According to r2SCAN+rVV10, orthorhombic SrGeSe$_2$ [Pmc2$_1$] (remark: without LO-TO splitting) has a highest zone-center phonon frequency of 263 cm-1.
At the r2SCAN with HSE06 band edges level, interstitial H in MgHfN2 [I41/amd] (in the growth that favours it most) shows a formation energy with Fermi level at valence band top (charge +1) of 0.05 eV and a formation energy with Fermi level at valence band top (charge 0) of 1.83 eV.